compound & space group & case & theory & remark & result \\
\hline
trigonal In$_3$Pd$_2$ & P-3m1 & uniaxially strained by -2.4% along [0001] & BLYP & - & average volume per atom 22.7 Å3/atom \\
rhombohedral As$_2$CaNi$_2$O$_8$ & R-3 & - & r²SCAN+U & has imaginary modes; without LO-TO splitting & highest optical phonon frequency at Γ 915 1/cm \\
cubic platinum monogermanide & P2$_1$3 & - & PBEsol & doubtful & D(E) averaged from about 0.2 eV below to about 0.2 eV above E$_F$ 0.355 states/eV per atom \\
orthorhombic BaGa$_2$Sn$_2$Sr$_2$ & Immm & - & r2SCAN & - & DOS at the Fermi level 0.28 per eV per atom \\
La2NiSi & R3m & - & r2SCAN & - & nickel site moment -0.04 μB \\
tetragonal InSn & P4/mmm & at 2 GPa & r2SCAN & - & average volume per atom 25.9 Å3/atom \\
monoclinic K$_3$RbSn$_2$Zn$_2$ & Pm & - & HSE06 & - & computed bandgap energy 0.65 eV \\
Na3BiS4 & I-42m & - & r²SCAN+SOC & doubtful & hole effective mass (harmonic mean over directions) 2.103 mₑ \\
cubic Au$_6$Ca$_2$Si & Fm-3m & - & r2SCAN & - & free-carrier plasma frequency 6.41 eV; Fermi velocity v$_F$ (rms) 10.3 ×10⁵ m/s; resistivity–mean free path product (ρλ) 12.9 ×10⁻¹⁶ Ω m² \\
melt-quenched amorphous Sn$_{14.9}$Zn$_{11.5}$In$_{6.1}$Ge$_{5.7}$O$_{61.8}$ & - & - & r2SCAN & a learned potential made the glass & low-frequency dielectric constant 13.148 \\
tetragonal InNYZr$_2$ & P4/mmm & - & r2SCAN & - & real part of the dielectric constant at a wavelength of 633 nm 9.6; ε″(633 nm) 20 \\
Ge(IO3)4 & P-1 & - & r²SCAN+rVV10 & - & electric field gradient V$_{zz}$ at Ge -2.76 ×10²¹ V/m²; EFG asymmetry (Ge) 0.14; Ge quadrupolar coupling magnitude 13.1 MHz; max. NQR freq. (Ge) 2.17 MHz \\
trigonal BiMgO$_6$Ru & P-31c & - & r²SCAN + spin-orbit coupling & - & MCA constant 1.92 MJ/m³; magnetocrystalline anisotropy (MCA) 1.3 meV per magnetic atom \\
orthorhombic Cu$_3$La$_2$Pt & Imm2 & - & PBEsol & - & B$_0$ 87 GPa \\
monoclinic Br$_2$ClY & C2/m & ultrathin sheet, layer count 3 & PET-OMat-S+D3(BJ) (machine-learned potential) & - & cleavage energy 0.16 J m-2 \\
CoSb2-type rhodium diphosphide & - & hole transport & HSE06 + spin-orbit coupling & - & absolute Seebeck coefficient S(T = 300 K) at doping level N = 1e+18 cm⁻³ 523 μV K⁻¹; absolute Seebeck coefficient S(T = 300 K) at doping level N = 1e+19 cm⁻³ 326 μV K⁻¹; absolute Seebeck coefficient S(T = 300 K) at doping level N = 1e+20 cm⁻³ 148 μV K⁻¹; absolute Seebeck coefficient S(T = 300 K) at doping level N = 1e+21 cm⁻³ 47 μV K⁻¹ \\